{"compound": "chalcopyrite GaCuSe2 (110)", "space_group": "I-42d", "system": "outermost layer GaCuSe2, subsurface GaCuSe2, from the bulk band edges", "method": "HSE06", "surface ionization potential (IP) [eV]": 5.6}
{"compound": "Sn3Y4La2O2", "space_group": "I4/mmm", "system": "neutral antisite Y on the Sn sublattice (Y(Sn)) (9-fold site), 33-atom cell, from the pure elements", "method": "r2SCAN", "defect formation enthalpy ΔHf [eV]": 3.9}
{"compound": "TlErCdCl6", "space_group": "P-31c", "method": "r2SCAN+rVV10", "E(VB) − E(VB−1) [eV]": 0.33}
{"compound": "AlZn3Sc2", "space_group": "P6_3/mmc", "method": "r2SCAN", "DOS(EF) [per eV per atom]": 0.67}
{"compound": "Ca5Rh3", "space_group": "P63/mcm", "method": "r2SCAN", "CIE 1976 lightness": 74, "a* value": 4, "b* coordinate in CIELAB colour space": 2, "CIELAB chroma C*": 4}
{"compound": "YBa2S3", "space_group": "P-3m1", "method": "r2SCAN+rVV10", "unscreened plasma frequency [eV]": 3.11, "rms band velocity at the Fermi level [×10⁵ m/s]": 6.08, "λ × ρ0 [×10⁻¹⁶ Ω m²]": 31.6, "ħω_p,min [eV]": 1.87, "Drude plasma energy (maximum over directions) [eV]": 3.57, "electrical resistivity times electron mean free path (ρ·λ) for transport along the best axis [×10⁻¹⁶ Ω m²]": 24.4}
{"compound": "ordered Sc0.5In0.5N", "space_group": "P3m1", "method": "r2SCAN", "remark": "without LO-TO splitting", "top zone-centre optical mode [cm^-1]": 571}
{"compound": "leiteite ZnAs2O4", "system": "N-for-O substitution (N(O)), site 4e at 0.39 0.63 0.08", "method": "r2SCAN+rVV10 with HSE06 band edges", "PL band width W(300 K) for electron capture by the 0 state [eV]": 0.58}